First-principles data

## copper magnesium manganese oxide Cu₂MgMn₃O₈ (space group P4₃32, cubic)
r2SCAN+U results
fully spin-polarised energy range at the top of the valence band: 0.29 eV
onset of opposite-spin states above the bottom of the conduction band: 1.08 eV

## rubidium lanthanum chloride Rb₃LaCl₆ (space group C2/m, monoclinic), (010)-oriented surface, 8.0 Å thick
PBEsol results
calculated minimum direct band gap: 4.790 eV